formula	symmetry	method	remark	result
monoclinic WInO4F	No. 12	r2SCAN meta-GGA	-	computed least direct gap slope with log volume 0.77 eV; hydrostatic bulk modulus 18.5 GPa
Sm3RuO7	Amm2	r2SCAN meta-GGA	4f levels left out; 4f moments left out	computed least direct gap slope with log volume -0.14 eV; log moment slope with log volume 0.06; hydrostatic bulk modulus 110 GPa